1. double perovskite LiNd$_2$OsO$_6$: r²SCAN+DMFT at 600 K with no U on the anions, paramagnetic, at long wavelengths long-wavelength refractive index from DMFT 2.54